crystal  space group  functional  valence-band spin splitting [meV]  spin-splitting coefficient α_VB [eV Å]  spin splitting of the conduction band [meV]  coefficient α of the linear-in-k spin splitting in the conduction band [eV Å]
orthorhombic Br₃Ru  Pmmn, No. 59  r²SCAN+SOC  0.00  0.00  0.00  0.00
monoclinic Br₂Cs₅I₃  C2/m, No. 12  r²SCAN+SOC  0.00  0.00  0.00  0.00
rhombohedral In₃Se₈Y₃Zr  R3̄m, No. 166  r²SCAN+SOC  0.00  0.00  0.00  0.00
orthorhombic Ga₄Te₃  Pnnm, No. 58  r²SCAN+SOC  0.00  0.00  0.00  0.00